compound; symmetry; functional; result
V2Ni3Ir4; C2/m, #12; r2SCAN; site-resolved magnetic moment (V) -0.22 Bohr magnetons
Fe5CuAl6; Cmmm, #65; r2SCAN; site-resolved magnetic moment (Cu) 0.05 Bohr magnetons
K3NpO2F5; I4_1/a, #88; r2SCAN; "site-resolved magnetic moment (Np) 0.80 Bohr magnetons; site-resolved magnetic moment (O) -0.04 Bohr magnetons"
CoMnV4O12; P1, #1; r2SCAN+U; "site-resolved magnetic moment (Co) 2.60 Bohr magnetons; site-resolved magnetic moment (Mn) 4.10 Bohr magnetons"
ZnCr2PaO8; F222; r2SCAN+U; site-resolved magnetic moment (Pa) 0.08 Bohr magnetons
Cs2Cu(SeO4)2·4H2O; P2_1/c, #14; r2SCAN; site-resolved magnetic moment (Cu) 0.73 Bohr magnetons
Na2CaNpBr8; P2/m, #10; r2SCAN+rVV10; site-resolved magnetic moment (Np) 2.96 Bohr magnetons
CaMg2NpO6; R3; r2SCAN+U; site-resolved magnetic moment (Np) 1.08 Bohr magnetons
NaCa2VF8; Cmmm, #65; r2SCAN+U; site-resolved magnetic moment (V) 1.54 Bohr magnetons
RaEuBr4; C2/c; r2SCAN+rVV10; site-resolved magnetic moment (Eu) 6.91 Bohr magnetons
Sc12Co6Zn; Im-3; r2SCAN; "site-resolved magnetic moment (Sc) -0.14 Bohr magnetons; site-resolved magnetic moment (Co) 0.83 Bohr magnetons"
MnAsTe; P2_1/c, #14; r2SCAN; "site-resolved magnetic moment (Mn) 3.98 Bohr magnetons; site-resolved magnetic moment (As) -0.15 Bohr magnetons"
Ba2In; Pnma, #62; r2SCAN; site-resolved magnetic moment (In) 0.14 Bohr magnetons
Ba2AgRhO6; I4/m, #87; r2SCAN; "site-resolved magnetic moment (Ag) 0.18 Bohr magnetons; site-resolved magnetic moment (Rh) 1.23 Bohr magnetons"
Ca4IrSb; C2/c; r2SCAN; site-resolved magnetic moment (Ir) 0.04 Bohr magnetons
Rb2KMoF6; Fm-3m; r2SCAN+U; "site-resolved magnetic moment (Mo) 1.73 Bohr magnetons; site-resolved magnetic moment (F) 0.03 Bohr magnetons"
Y2Ni3PtGe4; P-4m2, #115; r2SCAN; site-resolved magnetic moment (Pt) 0.14 Bohr magnetons
C14H16N2NiO6; P2_1/c, #14; r2SCAN+rVV10; "site-resolved magnetic moment (N) 0.04 Bohr magnetons; site-resolved magnetic moment (Ni) 1.66 Bohr magnetons"
PbMnBr6; P-31m, #162; r2SCAN+U+rVV10; "site-resolved magnetic moment (Mn) 3.60 Bohr magnetons; site-resolved magnetic moment (Br) -0.10 Bohr magnetons"
D03-ordered triiron aluminide; -; r2SCAN; site-resolved magnetic moment (Al) -0.11 Bohr magnetons
Tl3Np2TiS6; C2/m, #12; r2SCAN; "site-resolved magnetic moment (Np) 3.60 Bohr magnetons; site-resolved magnetic moment (Ti) 0.90 Bohr magnetons"
Ca2RhZrO6; P21/c; r2SCAN; site-resolved magnetic moment (Rh) 0.52 Bohr magnetons
Cs2GaNpBr6; C2/m, #12; r2SCAN+U; site-resolved magnetic moment (Np) 3.77 Bohr magnetons
CaScSb; I4/mmm, #139; r2SCAN+rVV10; site-resolved magnetic moment (Sc) 0.50 Bohr magnetons
AuInCr4S8; F-43m, #216; r2SCAN; "site-resolved magnetic moment (Au) -0.05 Bohr magnetons; site-resolved magnetic moment (Cr) 2.78 Bohr magnetons"
SrSnVF6; P-31c, #163; r2SCAN+U; site-resolved magnetic moment (V) 2.28 Bohr magnetons
La2YIr; Pnma, #62; r2SCAN; "site-resolved magnetic moment (La) 0.05 Bohr magnetons; site-resolved magnetic moment (Y) 0.05 Bohr magnetons"
Rb3TlPu3Se8; R-3m, #166; r2SCAN+rVV10; "site-resolved magnetic moment (Tl) 0.03 Bohr magnetons; site-resolved magnetic moment (Pu) 4.57 Bohr magnetons"
Sc2CoNi; P4/mmm; r2SCAN; "site-resolved magnetic moment (Sc) -0.19 Bohr magnetons; site-resolved magnetic moment (Co) 1.28 Bohr magnetons; site-resolved magnetic moment (Ni) 0.23 Bohr magnetons"
La2CrRh3As4; P-4m2, #115; r2SCAN; "site-resolved magnetic moment (La) 0.03 Bohr magnetons; site-resolved magnetic moment (Cr) 3.20 Bohr magnetons"
Eu2ScSbO6; Fm-3m, #225; r2SCAN; site-resolved magnetic moment (Eu) 6.87 Bohr magnetons
Na2NiNpO6; I4/mmm; r2SCAN+U; "site-resolved magnetic moment (Ni) 1.01 Bohr magnetons; site-resolved magnetic moment (Np) 0.13 Bohr magnetons"